First-principles data

Within EAM (force field), Pt4Cu (I4/mmm) is found to have a lowest optical phonon at the zone centre (negative if imaginary) of 64.93 cm⁻¹.

Cu on Ga's site next to Se on As's site in zinc-blende GaAs (F-43m) was studied in r2SCAN meta-GGA, where its transition level above valence band (0/-1) equals 0.19 eV.

Within HSE06+BSE, LiLa2O3H (Immm) (+4.5% shear strain between [100] and [010]) (remark: doubtful) is found to have a binding energy of the lowest direct exciton of 0.410 eV and a refractive index at 589 nm with excitons of 2.256.

Within r2SCAN meta-GGA, sodium strontium iridium oxide (NaSr2IrO6) (P2_1/c, #14) is found to have a field gradient Vzz (Na) of 0.43 ×10²¹ V/m², a field gradient's asymmetry (Na) of 0.89, a quadrupole coupling size (Na) of 1.07 MHz, a highest NQR line (Na) of 0.603 MHz, a field gradient Vzz (Sr) of -3.42 ×10²¹ V/m² and a field gradient's asymmetry (Sr) of 0.47.

UO2I (Cmcm, #63) was studied in r2SCAN+rVV10, where its volume equals 22.9 Å³ per atom.

NiLaB3O7 (Cmme, #67) was studied in r2SCAN+U, where its energy above hull equals 0.0 meV/atom and its density equals 5.19 g/cm³.

ytterbium copper arsenide (YbCuAs2) (P4/nmm, #129) was studied in r2SCAN meta-GGA, where its mean Bader basin volume (Yb) equals 15.2 Å³, its mean Bader basin volume (Cu) equals 12.8 Å³ and its mean Bader basin volume (As) equals 23.0 Å³.

Within PET-OMAD-S (machine-learned potential), In2Al2AsSb3 (Pmm2) is found to have a volume of 30.0 Å³ per atom.

Within r2SCAN meta-GGA, the La-Ru-Pd-Ga compound LaRuPd2Ga4 (R-3m, #166) (remark: metallic, and in good metals electrons carry most of the heat) is found to have a bulk over shear modulus of 2.14, a longitudinal sound speed of 4.61 km/s, a transverse sound speed of 2.47 km/s, a mean sound speed of 2.76 km/s, a Debye temperature of 315 K and a minimum lattice thermal conductivity of 0.78 W/(m K).

Pd2IrS2 (Ibam) was studied in r2SCAN meta-GGA, where its interband ε2 (3 eV) equals 13 and its interband ε2 (5 eV) equals 6.0.

thallium manganese zirconium sulfide (Tl2MnZr2S6) (C2/m, #12) was studied in r2SCAN+rVV10, where its net magnetic moment equals 0.00 μB per atom.

cadmium titanium oxide (CdTi2O5) (Cmcm, #63) (gap: HSE06, wavelength: 589, thickness: 500) was studied in r2SCAN meta-GGA, where its calculated Kane energy of the transition across the least direct gap equals 0.44 eV.

Ba4BO7 (P1, #1) (middle dopant pair) was studied in LC-ωPBE (remark: doubtful: it includes the strain energy of another functional's geometry), where its interaction energy of the pair (negative for attraction) equals -0.359 eV.

Within r2SCAN with HSE06 band edges, a zinc-on-beryllium antisite (ZnBe) in zinc beryllium sulfide (Zn3BeS4) (I-42m, #121) (in the growth regime where the defect forms most readily) is found to have a formation energy with Fermi level in mid gap of 0.05 eV.

rubidium potassium copper antimonide (Rb2KCu3Sb2) (R-3m, #166) was studied in DFT (PBEsol), where its hole mass (harmonic mean over directions) equals 0.712 m_e.

monoclinic GeP (C2/m, #12) was studied in r2SCAN with spin–orbit coupling (remark: The undoped crystal's own electrons and holes change the coefficient by 10 μV/K or more up to 10¹⁹ per cm³ at 900 K, and the second set's often at heavier doping and lower temperature too. Those values hang on the gap, and on giving electrons and holes the same relaxation time. r2SCAN usually makes a gap too narrow. HSE06 gives these bands a gap of 1.10 eV), where its undoped Seebeck coefficient with scattering by density of states (600 K) equals 171 μV/K and its undoped Seebeck coefficient with scattering by density of states (900 K) equals 221 μV/K.